Computed values

crystal, space group, theory, result
Zn₄NiCa, No. 187, BLYP, cell volume (Z = 1) 107.5 Å³; volume per atom 17.91 Å³
NiTi₇Si₈, No. 8, PBE, cell volume 471.5 Å³; number of atoms in the cell 32; volume per atom 14.73 Å³